1. PbCl2F [I4/mmm, #139]: rev-vdW-DF2 (remark: doubtful: it includes the strain energy of another functional's geometry) excess enthalpy over a mechanical mixture of Fm-3m PbF3 and Fm-3m PbCl3 -14.78 meV/atom